Simulation summary

We ran r²SCAN on TlPb₂Br₄Cl₃ (C2/m, no. 12) and found that its magnetic moment is 0.00 μB/formula unit.
When Ag3TiTaS6 (P3) is calculated with r²SCAN+rVV10, the net moment per formula unit is 0.00 μB.